Simulation summary

Ba2HfS4 (I4/mmm) was studied in r2SCAN and r2SCAN+rVV10, where its total (electronic + ionic) dielectric constant equals 28.5.

Within DFT-PBEsol, strontium gold phosphide (Sr$_2$AuP) (Fm-3m, #225) (remark: doubtful) is found to have a total (electronic + ionic) dielectric constant of 42.4.

potassium hafnium nitride (KHf$_2$N$_3$) (P-3m1, #164) was studied in DFT-PBEsol, where its total (electronic + ionic) dielectric constant equals 29.8.

tungsten molybdenum telluride (WMo$_2$Te$_6$) (P-6m2, #187) was studied in r2SCAN and r2SCAN+rVV10, where its total (electronic + ionic) dielectric constant equals 15.1.